| Formula | Space group | Method | Cell volume [Å³] | Number of formula units Z | Volume per atom [Å³] |
|---|---|---|---|---|---|
| RbAgC2 | P4/mmm | PET-OMat-S (machine-learned potential) | 112.1 | 1 | 28.04 |